First-principles data

We ran r²SCAN on Gd3Mg2Au3In (Amm2) and found that its ρλ product along the least favorable axis is 41.5 ×10⁻¹⁶ Ω m². When MgBeSi2As4 (I-4) is calculated with r²SCAN, the √⟨u_c²⟩ of As at 298 K is 0.085 Å and the As RMS displacement ⊥ c at 298 K is 0.085 Å.